First-principles data

Au2MoO4 (Fd-3m) by SevenNet-l3i5 (machine-learned potential) (remark: without LO-TO splitting) → highest phonon wavenumber at q = 0 (without LO–TO splitting) 797 cm⁻¹
In5GaAsPSb4 (Cm), +1% uniaxial strain along [100], other dimensions held by r2SCAN meta-GGA (remark: without LO-TO splitting) → highest phonon wavenumber at q = 0 (without LO–TO splitting) 290 cm⁻¹
H5 K1 O8 P2 (P2$_{1}$/c, monoclinic) by r2SCAN meta-GGA (remark: without LO-TO splitting) → highest phonon wavenumber at q = 0 (without LO–TO splitting) 3151 cm⁻¹
Ba3 Cu2 O5 (Immm, orthorhombic) by r2SCAN meta-GGA (remark: without LO-TO splitting) → highest phonon wavenumber at q = 0 (without LO–TO splitting) 490 cm⁻¹
Ba2 Na2 Se1 Te2 (C2/m, monoclinic) by PET-OMat-S (machine-learned potential) (remark: without LO-TO splitting) → highest phonon wavenumber at q = 0 (without LO–TO splitting) 209 cm⁻¹
Re3As7 (Im-3m) by r2SCAN meta-GGA (remark: without LO-TO splitting) → highest phonon wavenumber at q = 0 (without LO–TO splitting) 273 cm⁻¹
Ba3 Ge1 O1 (I4/mcm, tetragonal) by r2SCAN+rVV10 (remark: has imaginary modes; without LO-TO splitting) → highest phonon wavenumber at q = 0 (without LO–TO splitting) 321 cm⁻¹
SrInClBr2 (P21/m), +2.4% biaxial strain in the (001) plane by GGA-PBEsol (remark: without LO-TO splitting) → highest phonon wavenumber at q = 0 (without LO–TO splitting) 177 cm⁻¹